With r2SCAN, we obtain for Na2Tl2MnO6 (C2/m) an occupation n_2p per O atom of 5.0 and a mean energy of the filled oxygen 2p states measured from the valence band edge of -2.11 eV.